{"compound": "orthorhombic Au2Ba8In3", "space_group": "Cmmm", "method": "DFT (r2SCAN)", "cell volume [Å³]": 1082, "number of formula units Z": 2, "volume per atom [Å³]": 41.62}
{"compound": "monoclinic GeS5Sc2", "space_group": "P21/c", "method": "r2SCAN+rVV10", "cell volume [Å³]": 704.6, "number of formula units Z": 4}
{"compound": "ilmenite-type cadmium metastannate", "method": "DFT (PBE)", "cell volume (hexagonal axes, Z = 6) [Å³]": 414.7}
{"compound": "tetragonal strontium molybdate(VI)", "method": "r2SCAN0", "cell volume [Å³]": 346.1, "number of atoms in the cell": 24}
{"compound": "orthorhombic CoFe2Ni4Pd", "space_group": "Pmmm", "method": "EAM (force field)", "cell volume (Z = 1) [Å³]": 93.47}
{"compound": "trigonal AgAu2In", "space_group": "P3m1", "method": "SevenNet-l3i5 (machine-learned potential)", "cell volume (Z = 1) [Å³]": 78.01}
{"compound": "monoclinic AcInSe3", "space_group": "C2/m", "method": "r2SCAN+rVV10", "cell volume (Z = 4) [Å³]": 596.8}
{"compound": "trigonal Mo2SSe7Ti2", "space_group": "P3m1", "method": "r2SCAN+D3(BJ)", "cell volume [Å³]": 250.5, "number of formula units Z": 1}
{"compound": "monoclinic ordered Sr0.25Ca0.75ZrN2", "space_group": "C2/m", "method": "HSE03+SOC", "cell volume (32 atoms) [Å³]": 429.0, "volume per atom [Å³]": 13.40}
{"compound": "Ge5C", "space_group": "P-6m2", "method": "HISS", "cell volume (12 atoms) [Å³]": 224.3}
{"compound": "trigonal ReSeTe3Zr", "space_group": "P3m1", "method": "r2SCAN+rVV10", "cell volume (Z = 1) [Å³]": 161.7, "volume per atom [Å³]": 26.94}
{"compound": "trigonal AlCu3Ga2Te6", "space_group": "P31m", "method": "DFT (r2SCAN)", "cell volume (12 atoms) [Å³]": 331.0, "volume per atom [Å³]": 27.59}